DFT results

At the LDA level, B<sub>3</sub>AlNAs<sub>3</sub> [P3m1] shows a cell volume V (8 atoms) of 105.5 Å³.
At the r2SCAN+rVV10 level, simple cubic bismuth shows a cell volume V of 33.79 Å³, a number of atoms in the cell of 1 and a volume per atom of 33.79 Å³.
At the r2SCAN+U level, V<sub>2</sub>ScO<sub>6</sub> [Cm] shows a cell volume V of 240.5 Å³ and a number of formula units Z of 2.
At the PET-OMat-S (machine-learned potential) level, Sc2IrNi2Pt [C2/c] shows a cell volume V (24 atoms) of 370.3 Å³.
At the MACE-MPA-0 (machine-learned potential) level, Ti<sub>2</sub>W<sub>3</sub>Ta<sub>3</sub> [Immm] shows a cell volume V of 271.4 Å³ and a number of formula units Z of 2.
At the SevenNet-l3i5 (machine-learned potential) level, TaHf<sub>3</sub>CN<sub>3</sub> [Pm-3m] shows a cell volume V of 92.67 Å³ and a number of formula units Z of 1.
At the r2SCAN+D4 level, BaLaAuO4 [I4mm] shows a cell volume V (14 atoms) of 223.4 Å³.
According to r2SCAN+SOC, AgMgSn [I4mm] has a cell volume V (Z = 2) of 126.8 Å³.